Within HSE, Zr(Si) in amorphous Si₄₂.₈₆N₅₇.₁₄ (at.%) (remark: this method failed its lab check in oxides; a learned potential made the glass) is found to have a standard deviation of the thermodynamic transition level ε(0/-1) with respect to the VBM, over sites of 0.37 eV.